First-principles data

cubic YGaF6 (Fm-3m, cubic) by DFT (LDA) -> volume of the unit cell 514.8 Å³, number of formula units Z 4
tetragonal Zr3NbN4 (P4/mmm, tetragonal) by DFT-r2SCAN -> volume of the unit cell 93.93 Å³, number of formula units Z 1, volume per atom 11.74 Å³
orthorhombic BiAsSe3 (Pnma, orthorhombic) by HSE06+D3 -> volume of the unit cell 494.2 Å³, number of formula units Z 4
Li2TiWO6 (R3) by DFT-PBE -> volume of the unit cell (hexagonal axes, 30 atoms) 310.2 Å³
monoclinic CsPbO2 (C2, monoclinic) by DFT-r2SCAN -> volume of the unit cell (16 atoms) 533.4 Å³, volume per atom 33.34 Å³
ZnZr (P4/nmm) by DFT-PBEsol -> volume of the unit cell (Z = 2) 72.02 Å³
hexagonal Ti3AlC2 (titanium aluminium carbide 312) (P63/mmc, hexagonal) by revTPSS -> volume of the unit cell 150.8 Å³, number of atoms in the cell 12, volume per atom 12.57 Å³
HfRuIrTl (F-43m) by r2SCAN+rVV10 -> volume of the unit cell 271.0 Å³, number of formula units Z 4